We ran PBEsol+DMFT on La<sub>2</sub>PdZnAs<sub>2</sub>O<sub>2</sub> (space group P-4m2) and found that its γ<sub>el</sub> is 10.088 mJ/(mol K²).
We ran r²SCAN on cubic perovskite RbCaH<sub>3</sub> and found that its S<sub>vib</sub>(50 K) is 16.0 J/(mol K), its S<sub>vib</sub>(100 K) is 39.5 J/(mol K), its S<sub>vib</sub>(200 K) is 78.0 J/(mol K), its S<sub>vib</sub>(298 K) is 108.0 J/(mol K), its S<sub>vib</sub>(600 K) is 175.0 J/(mol K) and its S<sub>vib</sub>(1000 K) is 232.5 J/(mol K).
When PdAlTe4 (space group P-1) is calculated with PBEsol+DMFT, the γ<sub>el</sub> is 6.120 mJ/(mol K²).
When ordered FeS<sub>0.25</sub>Te<sub>0.75</sub> (space group P4mm) ((001) plane strained biaxially by +3%) is calculated with PBEsol+DMFT, the γ<sub>el</sub> is 15.188 mJ/(mol K²).